DFT results

At the SevenNet-0 (machine-learned potential) level, Nb2Rh5Cu2Al5 in P4mm shows a cell volume (Z = 1) of 196.7 Å³.

At the r2SCAN+rVV10 level, KBa2BiO in P4/mmm shows a cell volume of 154.4 Å³ and a number of atoms in the cell of 5.

According to LDA, MgLaNiSi2 in I-4m2 has a cell volume (Z = 2) of 175.5 Å³ and a volume per atom of 17.55 Å³.

According to r²SCAN, YIr3Al2 in P6/mmm has a cell volume of 101.1 Å³ and a number of atoms in the cell of 6.